DFT results

Calculations on Fe15MoO24 (P3m1) with r2SCAN+U yield a volume of the unit cell (40 atoms) of 438.0 Å³ and a volume per atom of 10.95 Å³.
Calculations on 2H-tungsten(IV) sulfide (P63/mmc, No. 194) with r2SCAN+rVV10 yield a cell volume (6 atoms) of 108.8 Å³.
Calculations on Ga3 Li1 (Pm-3m, No. 221) with LDA yield a volume of the conventional unit cell of 60.79 Å³ and a number of formula units Z of 1.
With r²SCAN, we obtain for B8 Ba23 O24 P8 Pb1 (P3m1, No. 156) a volume of the unit cell of 1430 Å³, a number of formula units Z of 1 and a volume per atom of 22.34 Å³.
Calculations on MgCd2ZnTe4 (Pmm2) with r2SCAN+D3(BJ) yield a unit cell volume of 260.2 Å³ and a number of formula units Z of 1.
Calculations on beta-lithium ditellurite with r²SCAN yield a unit cell volume (Z = 8) of 1038 Å³ and a volume per atom of 14.42 Å³.
With GGA-PBE, we obtain for γ-MoC (P-6m2) a unit-cell volume (Z = 1) of 20.83 Å³.
Calculations on calcium imide (CaNH) (R3m, No. 160) with vdW-DF3-opt2 yield a unit cell volume (hexagonal axes, Z = 3) of 99.63 Å³ and a volume per atom of 11.07 Å³.
Calculations on Au1 Ni1 Pd2 (R-3m, No. 166) with MACE-MPA-0 (machine-learned potential) yield a conventional cell volume (hexagonal axes) of 182.0 Å³, a number of atoms in the cell of 12 and a volume per atom of 15.17 Å³.
With PET-OMAD-S (machine-learned potential), we obtain for Cd5Ge3H (I4/mcm) a unit cell volume of 690.0 Å³ and a number of formula units Z of 4.
Calculations on O5 Ta1 V1 (Pm, No. 6) with PET-OMAD-S (machine-learned potential) yield a unit cell volume of 86.55 Å³ and a number of atoms in the cell of 7.
With GGA-PBEsol, we obtain for Au5 Sc1 (F-43m, No. 216) a cell volume V of 439.4 Å³ and a number of formula units Z of 4.
Calculations on orthorhombic Sr2Si (Pnma) with r2SCAN+rVV10 yield a unit-cell volume of 394.7 Å³, a number of atoms in the cell of 12 and a volume per atom of 32.89 Å³.
Calculations on Ga6P2AsSb3 (P3m1) with PET-MAD-S 1.6 (machine-learned potential) yield a conventional cell volume (Z = 1) of 298.5 Å³.
Calculations on Cs1 F5 Tl4 (I4/mmm, No. 139) with GGA-PBE yield a unit cell volume (Z = 2) of 501.0 Å³.
With BEEF-vdW, we obtain for Cu2 Pd1 Y4 Zn1 (R-3m, No. 166) a unit cell volume (hexagonal axes) of 527.0 Å³ and a number of formula units Z of 3.